First-principles data

Task: estimate the HSE06 result for cubic ZrPtAgIn in F-43m.
Answer: calculated Eg 0.0 eV

Q: What does BEEF-vdW give for trigonal TaSnSSe3 in P3m1 (strained +1.5% in shear between [11-20] and [1-100])?
A: The calculated Eg is 0.0 eV.